First-principles data

Within r²SCAN+rVV10, the C15 YRh2 (110)/orthorhombic Si2N2O (110) interface (remark: this method failed a lab check: work of separation) is found to have a work of separation of 2.51 J m⁻².
the hexagonal ZnS (10-10) [4H polytype]/orthorhombic SrV2O6 (100) interface was studied in r²SCAN+rVV10, where its work of separation equals 0.489 J m⁻², its shortest nearest-neighbor distance across the interface equals 1.98 Å and its interface dipole Δ equals -0.112 eV.